| compound | symmetry | theory | remark | maximum magnetic moment on an individual atom [μ_B] | magnetisation μ0M [T] | energy gain of the FM state over the most stable alternative spin configuration [meV per magnetic atom] |
|---|---|---|---|---|---|---|
| V(AsO4)F | Cm, #8 | r2SCAN+U+rVV10 | the magnetic order is undecided | 0.76 | 0.11 | 0.0 |